First-principles data

YCu2Si2 (I4/mmm); hybrid DFT (HSE06); volume of the conventional unit cell (10 atoms): 157.3 Å³
Al₃MnRu₂ (P4/mmm); hybrid DFT (HSE06) (remark: doubtful); volume of the conventional unit cell: 82.81 Å³; number of atoms in the cell: 6